ZrO2 (Pca21), interstitial Ti; HSE06 (remark: further charges may be stable); transition level (+3/+4) above E$_v$ 2.69 eV; transition level (+3/+4) below E$_c$ 2.82 eV; triple donor level (+2/+3) above E$_v$ 3.42 eV; triple donor level (+2/+3) below E$_c$ 2.09 eV; double donor level (+1/+2) above E$_v$ 4.13 eV; double donor level (+1/+2) below E$_c$ 1.38 eV
amorphous Si2N2O, Bi on Si's site, mean over sites; r2SCAN (remark: the same calculation in HSE06 failed its lab check in oxides; a learned potential made the glass); donor level (0/+1) above E$_v$ 0.53 eV; acceptor level (-1/0) above E$_v$ 0.53 eV; double acceptor level (-2/-1) above E$_v$ 3.37 eV; transition level (-1/+1) above E$_v$ 0.53 eV
alpha-quartz SiO2 (P3221), As on Si's site next to Ga on Si's site; r2SCAN; donor level (0/+1) above E$_v$ -0.04 eV; transition level (-2/0) above E$_v$ 4.56 eV
Be$_2$MgTe$_3$ (Cc), F-on-Te substitution (F$_{\mathrm{Te}}$), on the 4a site, fractional coordinates 0.36, 0.4, 0.1; r2SCAN+rVV10 with HSE06 band edges; transition level (-1/+1) above E$_v$ 1.85 eV; transition level (-1/+1) below E$_c$ 0.90 eV
CdYCsSe$_3$ (Cmcm), vacant Se site (Va$_{\mathrm{Se}}$), Wyckoff site 8f, x = 0, y = 0.38, z = 0.54; r2SCAN+rVV10 with HSE06 band edges (remark: further charges may be stable); double donor level (+1/+2) above E$_v$ 0.90 eV; double donor level (+1/+2) below E$_c$ 2.24 eV; donor level (0/+1) above E$_v$ 1.14 eV; donor level (0/+1) below E$_c$ 1.99 eV
KNd(SO4)2·H2O (P21/c), interstitial K; r2SCAN with HSE06 band edges (remark: further charges may be stable; 4f levels left out); donor level (0/+1) above E$_v$ 5.25 eV; donor level (0/+1) below E$_c$ 2.29 eV
HP3-SiS$_2$, native S interstitial (S$_{\mathrm{i}}$); HSE06; transition level (0/+2) above E$_v$ 0.59 eV; transition level (0/+2) below E$_c$ 3.61 eV; transition level (-2/0) above E$_v$ 3.58 eV; transition level (-2/0) below E$_c$ 0.62 eV
chalcopyrite SnZnN$_2$ (I$\bar{4}$2d), Li-on-Zn substitution (Li$_{\mathrm{Zn}}$); HSE06; acceptor level (-1/0) above E$_v$ 0.05 eV; acceptor level (-1/0) below E$_c$ 1.12 eV
cerussite (PbCO$_3$) (Pnma), H in an interstitial position (H$_{\mathrm{i}}$); r2SCAN with HSE06 band edges; transition level (-1/+1) above E$_v$ 2.98 eV; transition level (-1/+1) below E$_c$ 1.65 eV
orthorhombic Ta$_2$ZnO$_6$, Ta-on-Zn antisite (Ta$_{\mathrm{Zn}}$); r2SCAN with HSE06 band edges (remark: further charges may be stable); transition level (+1/+3) above E$_v$ 4.17 eV; transition level (+1/+3) below E$_c$ 0.49 eV
CaGeO3 (P-1), Li on Ca's site, site 2i at 0.28 0.89 0.87; HSE06; donor level (0/+1) above E$_v$ 1.10 eV; donor level (0/+1) below E$_c$ 4.13 eV; acceptor level (-1/0) above E$_v$ 1.10 eV; acceptor level (-1/0) below E$_c$ 4.12 eV
CaLi$_2$GeO$_4$ (I$\bar{4}$2m), Ge-on-Li antisite (Ge$_{\mathrm{Li}}$); r2SCAN with HSE06 band edges; triple donor level (+2/+3) above E$_v$ 2.71 eV; triple donor level (+2/+3) below E$_c$ 3.47 eV; double donor level (+1/+2) above E$_v$ 2.72 eV; double donor level (+1/+2) below E$_c$ 3.46 eV; donor level (0/+1) above E$_v$ 4.95 eV; donor level (0/+1) below E$_c$ 1.23 eV
YAlTeO6 (P-31c), Mg on Al's site; DD-RSH-CAM (remark: further charges may be stable); acceptor level (-1/0) above E$_v$ 2.29 eV; acceptor level (-1/0) below E$_c$ 5.22 eV
CuBi$_2$KS$_4$ (Cmc2$_1$), vacant K site (Va$_{\mathrm{K}}$); r2SCAN with HSE06 band edges (remark: further charges may be stable); acceptor level (-1/0) above E$_v$ 0.19 eV; acceptor level (-1/0) below E$_c$ 1.31 eV
diamond (C), vacancy–Ge complex (Va$_{\mathrm{C}}$–Ge$_{\mathrm{C}}$); r2SCAN; donor level (0/+1) above E$_v$ 0.19 eV; acceptor level (-1/0) above E$_v$ 1.52 eV; double acceptor level (-2/-1) above E$_v$ 2.37 eV
cubic Y$_2$O$_3$ (Ia$\bar{3}$), F–F complex (F$_{\mathrm{O}}$–F$_{\mathrm{O}}$); r2SCAN; transition level (0/+2) above E$_v$ 3.92 eV; acceptor level (-1/0) above E$_v$ 4.45 eV; double acceptor level (-2/-1) above E$_v$ 4.78 eV